r²SCAN run on intermetallic Ni₃Cu [Cmmm] finished: absorption cross section per unit volume of a small sphere in water from 400 to 700 nm = 18 μm²/μm³, absorption cross section per unit volume of a small sphere in water from 700 to 1350 nm = 3.6 μm²/μm³
r²SCAN shifted to the HSE06 gap run on CeK₂O₆Te [Fm-3m] finished: RI (long-wavelength limit) = 1.95, electronic contribution to the dielectric constant = 3.79, refractive index at 589 nm = 2.01, reciprocal dispersive power = 19, absorption threshold for vertical transitions at α = 1 μm⁻¹ = 3.70 eV, calculated absorption edge offset above E_g = 0.37 eV
r²SCAN+rVV10 shifted to the HSE06 gap run on LaSe2 [P4bm] finished: calculated absorption edge offset above E_g = 0.77 eV, absorption threshold for vertical transitions at α = 10 μm⁻¹ = 1.81 eV, direct absorption coefficient at 589 nm = 40 per μm, η_max of an ideal 0.5 μm thick solar cell (direct transitions only) = 11.5 %
r²SCAN run on intermetallic PdPtGa₄ [P4/mmm] finished: bare conduction-electron plasma energy E_p = 8.35 eV, unscreened plasma energy (minimum over polarisation directions) = 8.28 eV, position of the lowest plasmon resonance = 14.73 eV, −Re(ε)/Im(ε) at a wavelength of 633 nm = 2.1, total solar absorptance of an opaque surface = 22 %, daylight transmission at 10 nm thickness = 47 %
r²SCAN shifted to the HSE06 gap run on potassium hexafluorotitanate [P-3m1] finished: RI (long-wavelength limit) = 1.52, electronic contribution to the dielectric constant = 2.31, refractive index at 589 nm = 1.53, static electronic birefringence = 0.018, refractive-index anisotropy at 589 nm = 0.018, reciprocal dispersive power = 58 [measured: refractive index = 1.475 (at 589 nm)]
r²SCAN+rVV10 run on vacancy-ordered double perovskite cesium tellurium chloride finished: electric field gradient V_zz at Cs = 0.00 ×10²¹ V/m², electric field gradient V_zz at Te = 0.00 ×10²¹ V/m², electric field gradient V_zz at Cl = 15.8 ×10²¹ V/m², asymmetry parameter of the electric field gradient at Cl = 0.00, size of the Cl NMR quadrupolar coupling C_Q = 31.1 MHz, highest nuclear quadrupole resonance frequency of chlorine = 15.6 MHz
r²SCAN run on intermetallic Co₂IrGa₃ [P4/mmm] finished: free-carrier plasma frequency = 4.51 eV, RMS Fermi velocity = 6.32 ×10⁵ m/s, ρ_0 × λ = 16.0 ×10⁻¹⁶ Ω m², minimum unscreened plasma frequency = 3.34 eV, ħω_p (max) = 4.99 eV, resistivity scaling figure of merit ρλ for the best axis = 12.7 ×10⁻¹⁶ Ω m²
r²SCAN run on Ge₇Hf₆Se₇ [Amm2] finished: formation energy from the elements = -0.93 eV per atom
r²SCAN+U run on CuCo3O4 [P21/m] finished: net spin moment = 0.00 μ_B/atom
AM05 run on In₂PbFeCl₆ (indium lead iron chloride) [R-3], -2.4% uniaxial strain along [11-20], other dimensions held finished: net spin moment = 0.40 μ_B/atom
r²SCAN+rVV10 run on Pb₄SnS₅ (lead tin sulfide) [I4/m] finished: volume per atom = 25.8 Å³ per atom
r²SCAN run on CaYS₂ (calcium yttrium sulfide) [P4/mmm] finished: absorptive part of the interband relative permittivity at 0.5 eV = 0.46, absorptive part of the interband relative permittivity at 0.75 eV = 0.19, absorptive part of the interband relative permittivity at 1 eV = 0.12, absorptive part of the interband relative permittivity at 1.25 eV = 0.11, absorptive part of the interband relative permittivity at 1.5 eV = 0.72, absorptive part of the interband relative permittivity at 2 eV = 0.84
r²SCAN run on SrLaAuIn [F-43m] finished: volume per atom = 29.6 Å³ per atom
HSE06 run on Al₂B₂EuO₇ [R32] finished: calculated smallest direct gap = 2.83 eV
r²SCAN+rVV10 run on P63mc GaN(0001)A on Pbam Ca2SnO4(010) finished: ideal work of separation = 2.48 J m-2, minimum interfacial distance = 1.86 angstrom, interface dipole Δ = 0.985 eV
GFN1-xTB (tight binding) run on h-boron nitride [P6₃/mmc], +0.75% uniaxial strain along [1-100] finished: lowest zone-centre optic mode frequency (negative when imaginary) = 10.89 1/cm
r²SCAN run on intermetallic Fe₆NiPt₁₂ [R-3] finished: mean Bader charge on iron atoms = 0.87 e, mean Bader charge on nickel atoms = 0.48 e, mean Bader charge on platinum atoms = -0.47 e
HSE06 run on ordered AuAlSe₀.₅S₁.₅ [C2] finished: calculated smallest direct gap = 3.15 eV, calculated fundamental gap including spin–orbit effects = 2.57 eV, calculated SOC-corrected minimum direct gap = 3.02 eV
r²SCAN run on Sc₂NiIr₃Si₄ (scandium nickel iridium silicide) [P-4m2] finished: bare conduction-electron plasma energy E_p = 3.87 eV, unscreened plasma energy (minimum over polarisation directions) = 2.48 eV, position of the lowest plasmon resonance = 20.45 eV, −Re(ε)/Im(ε) at a wavelength of 633 nm = 0.40, total solar absorptance of an opaque surface = 41 %, daylight transmission at 10 nm thickness = 35 %
r²SCAN run on intermetallic Ta₃Nb₄ [I4/mmm], -0.8% biaxial strain in the (001) plane finished: volume per atom = 17.9 Å³ per atom
r²SCAN run on Hf₄Zr₃N₈ (hafnium zirconium nitride) [C2/m] finished: daylight transmission at 10 nm thickness = 80 %, hyperbolic bandwidth = 0.00 eV, interband ε_2 averaged over 800–2500 nm = 3.5
r²SCAN+rVV10 run on Y₆AlTe₂ (yttrium aluminum telluride) [P-62m] finished: calculated fundamental gap including spin–orbit effects = 0.00 eV
r²SCAN run on intermetallic SrMg₃Rh₂ [P6/mmm] finished: bare conduction-electron plasma energy E_p = 3.86 eV, unscreened plasma energy (minimum over polarisation directions) = 2.84 eV, position of the lowest plasmon resonance = 6.65 eV, −Re(ε)/Im(ε) at a wavelength of 633 nm = 0.18, total solar absorptance of an opaque surface = 40 %, daylight transmission at 10 nm thickness = 33 %
r²SCAN run on NaBaPdF₆ (sodium barium palladium fluoride) [C2] finished: formation energy from the elements = -2.72 eV per atom
r²SCAN run on C₃Ca₃IrN₃(0001) slab [P6₃/m], top layer C3Ca3IrN3, then C3Ca3IrN3 finished: calculated surface bandgap E_g = 0.46 eV
r²SCAN run on HfCo3B [Pm-3m] finished: D(E_F) = 0.25 per eV per atom
r²SCAN run on Re3MoO12 [Pmmm], Ta substituting for Re (site 1 of 2), 1 in 6 (remark: doubtful: two programs disagree under PBEsol) finished: substitution energy E_sub = -4.42 eV
r²SCAN run on intermetallic Mg₇Zn₅ [C2/m] finished: hyperbolic bandwidth = 0.00 eV, interband ε_2 averaged over 800–2500 nm = 68
r²SCAN+SOC run on intermetallic Ti₃Co₂Ni [P-3m1] finished: total spin magnetisation (μ₀M_spin) = 0.06 T
r²SCAN+rVV10 run on RbNaCd2Br6 [R3] finished: formation energy relative to the convex hull = 61 meV/atom, E_coh = 2.70 eV per atom, crystallographic density D_x = 4.41 g/cm³
r²SCAN+rVV10 run on InSe₃Si [P-31m], at 600 K finished: cutoff frequency for 50% of the phonon heat transport = 30 1/cm, cutoff frequency for 90% of the phonon heat transport = 76 1/cm
r²SCAN run on Na₄NpTa₃N₈ (sodium neptunium tantalum nitride) [R-3m] finished: spin polarization P of the electric current = 100 %